Calculated properties

Pt2SiY [Cmcm, #63] / r²SCAN / minimum Pt–Si interatomic distance: 2.47 Å / minimum Y–Si interatomic distance: 2.87 Å
C3N6Y2 [R-3c, #167] / r²SCAN / Fröhlich α (electrons): 3.16 / polaron binding energy E_pol (electron): 207 meV / mean LO phonon frequency ω_LO: 64 meV
Li2Na3O6U [C2/m, #12] / r²SCAN / E_f: -2.33 eV atom⁻¹
Cs2S4SrZn2 [C2/m, #12], (010) surface, 8.1 Å thick / HSE06 / calculated lowest direct bandgap: 2.564 eV
Rb2LiPa2Se6 [C2/m] / r²SCAN+rVV10 / convex hull distance ΔE_hull: 29 meV per atom / E_coh per atom: 4.60 eV atom⁻¹ / ρ_calc: 5.18 g cm⁻³ / heat of formation with spin-orbit effects included: -1.593 eV atom⁻¹
BaGeIr [P4/nmm, #129], arsenic incorporated on the germanium sublattice, 1 out of 16 / BEEF-vdW / DOS near E_F (about ±0.4 eV): 0.565 states/eV per atom
SrP2 [P21/c] / r²SCAN shifted to the HSE06 gap / refractive index extrapolated to infinite wavelength: 2.90 / high-frequency dielectric constant: 8.41 / refractive index at a wavelength of 589 nm: 3.61 / birefringence Δn at long wavelengths: 0.394 / optical birefringence at 589 nm: 0.920 / direct absorption edge (α = 1 μm⁻¹): 1.90 eV
CsSbSn [P63mc, #186] / r²SCAN+rVV10 / splitting of the top two valence bands: 0.76 eV
B4Y [P4/mbm, #127], phosphorus incorporated on the boron sublattice (site 1 of 3), 1 out of 32 / r²SCAN / lattice parameter a: 7.136 Å / lattice parameter c: 4.079 Å / average bond length at the dopant site (5 nearest neighbors): 1.893 Å / volume change per atom: 2.490 %
C2ClNO [P-1, #2] / GW (G₀W₀@r²SCAN) / calculated band gap: 6.77 eV
AsTa2W2 [P4/nmm, #129] / r²SCAN / net magnetization: 0.00 μB per atom
Pd3Rb2S6U [Fmmm, #69] / r²SCAN+U and PBEsol+U / band center of the strongest IR absorption: 249 cm-1 / integrated IR intensity (strongest peak): 469 km/mol / ΣI_IR: 1764 km/mol / highest polar LO phonon frequency: 348 cm-1